DFT results

| Formula | Symmetry | Method | Remark | Result |
|---|---|---|---|---|
| Ga4ZrTm | No. 119 | r2SCAN meta-GGA | - | unit-cell volume 447.1 Å³; number of formula units Z 4 |
| PbMgSn2Te4 | Cmmm | DFT-LDA | - | unit cell volume 480.0 Å³; number of atoms in the cell 16; volume per atom 30.00 Å³ |
| Cu5Ta | No. 12 | SOGGA | - | cell volume V (12 atoms) 149.1 Å³ |
| Ir5NiSi2 | No. 97 | r2SCAN meta-GGA | - | unit cell volume (Z = 2) 214.1 Å³ |
| Zr2Hf3SSe9 | No. 156 | PET-OMat-S+D3(BJ) (machine-learned potential) | - | volume of the conventional unit cell 360.6 Å³; number of atoms in the cell 15 |
| CoCs2Se2 | No. 72 | GGA-PBEsol | not the ground state | unit-cell volume 667.7 Å³; number of formula units Z 4 |
| Zn3Sn5O8 | No. 99 | rev-vdW-DF2 | - | volume of the conventional unit cell 276.5 Å³; number of atoms in the cell 16 |
| AlRu | No. 67 | BEEF-vdW | - | conventional cell volume 225.8 Å³; number of atoms in the cell 16 |
| CrO3 | P4/nmm | r2SCAN+rVV10 | - | unit cell volume 104.0 Å³; number of atoms in the cell 8 |
| SnNi5As2 | No. 71 | r2SCAN meta-GGA | - | volume of the conventional unit cell 214.6 Å³; number of formula units Z 2 |
| Si5C4Ge | No. 160 | DFT-LDA | - | cell volume (hexagonal axes) 361.1 Å³; number of atoms in the cell 30; volume per atom 12.04 Å³ |
| B2 IrY | No. 221 | GGA-PBE | - | volume of the conventional unit cell (2 atoms) 40.40 Å³ |
| Ga3In2As3Sb2 | No. 160 | GGA-PBEsol | - | unit cell volume (hexagonal axes) 818.3 Å³; number of formula units Z 3 |
| GaZnTaSi | No. 119 | MACE-MPA-0 (machine-learned potential) | - | unit cell volume 119.3 Å³; number of formula units Z 2 |
| Ti2O3 | No. 71 | r2SCAN+U+rVV10 | - | conventional cell volume (10 atoms) 111.9 Å³ |
| Ga3Fe3O8 | No. 12 | r2SCAN+U | - | volume of the conventional unit cell 294.6 Å³; number of formula units Z 2 |
| Mg3Te2I2 | No. 164 | r2SCAN meta-GGA | - | unit cell volume (Z = 1) 213.7 Å³; volume per atom 30.53 Å³ |
| AlGaP2 | No. 115 | PET-OMat-S (machine-learned potential) | - | unit cell volume (4 atoms) 83.52 Å³; volume per atom 20.88 Å³ |
| CaBiSe2Br | C2/m | r2SCAN meta-GGA | - | unit-cell volume (20 atoms) 614.7 Å³ |
| Ta2Zn4O9 | No. 2 | r2SCAN meta-GGA | - | volume of the unit cell (60 atoms) 698.4 Å³; volume per atom 11.64 Å³ |
| CrVBi2 | P-3m1 | GGA-PBEsol | - | volume of the conventional unit cell 86.94 Å³; number of atoms in the cell 4; volume per atom 21.74 Å³ |
| FeZrCa2O6 | No. 225 | GGA-PBEsol | doubtful | volume of the unit cell 462.3 Å³; number of formula units Z 4 |
| Hg4BeSe2Te3 | Imm2 | PET-OMat-S (machine-learned potential) | - | conventional cell volume 623.8 Å³; number of atoms in the cell 20 |
| Mo2Ni6Sb2O17 | No. 2 | r2SCAN+U+rVV10 | - | unit cell volume 315.9 Å³; number of atoms in the cell 27 |